Simulation summary

Task: estimate the DFT-r2SCAN result for rocksalt strontium oxide(210) (Fm-3m, cubic) (terminated by half a plane of SrO, with SrO beneath, from the bulk band edges).
Answer: surface electron affinity 0.11 eV
In experiments on SrO (Fm-3m), the surface electron affinity is 1 eV.

Task: estimate the DFT-r2SCAN result for BaSc₂(P₂O₇)₂ (P-1, triclinic).
Answer: electrons per atom (filled shells, O 2p) 5.0 and band centre from the valence band top (filled shells, O 2p) -2.59 eV